DFT results

When Nb2O3F3 (R-3m) is calculated with r²SCAN, the absorption of a small sphere in water (400 to 700 nm) is 3.3 μm²/μm³ and the absorption of a small sphere in water (700 to 1350 nm) is 43 μm²/μm³.

When Mg4NF5 (C2/m) is calculated with r²SCAN, the static dielectric constant is 11.7.

When Al4PtNiSr2 (Amm2) is calculated with r²SCAN, the field gradient Vzz (Ni) is 1.88 ×10²¹ V/m², the field gradient's asymmetry (Ni) is 0.99, the quadrupole coupling size (Ni) is 7.35 MHz and the highest NQR line (Ni) is 4.24 MHz.

When a neutral In vacancy defect (Vac_In) in InRh4Mg5 (P4/mmm) (40 atoms per supercell) is calculated with GGA-PBEsol, the density of states within about 0.4 eV of the Fermi level is 0.597 states/eV per atom.

We ran r²SCAN on Na3B3O8H4 (Cc) and found that its powder d is 0.34 pm/V, its largest d with pump and harmonic polarised alike is 0.59 pm/V and its Miller ratio is 0.153 pm/V.

When a-Si0.54Al0.24Y0.22O1.64N0.086 is calculated with r²SCAN+rVV10 (remark: a learned potential made the glass), the Cahill-Pohl minimum thermal conductivity at 300 K is 1.1 W/(m K), the Cahill-Pohl minimum thermal conductivity at high temperature is 1.3 W/(m K), the longitudinal speed of sound is 5.95 km/s and the transverse speed of sound is 3.33 km/s.

We ran PBE0-1/3+SOC on YVSe4 (I41/a) and found that its theoretical band gap is 2.09 eV.

When Zr5Hf2C7 (R-3m) is calculated with HSE, the density of states within about 0.4 eV of the Fermi level is 0.109 states/eV per atom.

We ran GGA-PBEsol on Cd4PbS3Se2 (I4mm) and found that its formation energy is -0.47 eV/atom.

We ran r²SCAN on Ti5Sc (P-62m) and found that its absorption of a small sphere in water (400 to 700 nm) is 13 μm²/μm³ and its absorption of a small sphere in water (700 to 1350 nm) is 4.0 μm²/μm³.

When Al2CO (aluminium monoxycarbide) (R-3m) (evaluated at temperature T = 300 K) is calculated with r²SCAN, the frequency below which heat is carried (50%) is 181 cm-1 and the frequency below which heat is carried (90%) is 378 cm-1.

We ran r²SCAN on BiZr2As (R3m) and found that its mean Bader basin volume (Zr) is 16.1 Å³, its mean Bader basin volume (Bi) is 33.8 Å³ and its mean Bader basin volume (As) is 26.5 Å³.

When Sn4NiLu (Cmmm) is calculated with r²SCAN, the width of hyperbolic range is 0.00 eV and the mean interband ε2 from 800 to 2500 nm is 48.

We ran r²SCAN on Mg5HgO6 (P2/m) and found that its formation energy is -2.48 eV/atom.

We ran r²SCAN on GaNiLi (P6_3/mmc) and found that its plasma frequency is 6.60 eV, its rms Fermi velocity is 6.28 ×10⁵ m/s, its resistivity times mean free path is 7.72 ×10⁻¹⁶ Ω m², its lowest plasma frequency is 6.51 eV, its highest plasma frequency is 6.79 eV and its resistivity times mean free path along best axis is 6.45 ×10⁻¹⁶ Ω m².

When Ru4FeHf3 (P4/mmm) is calculated with r²SCAN, the mean interband ε2 from 800 to 2500 nm is 20.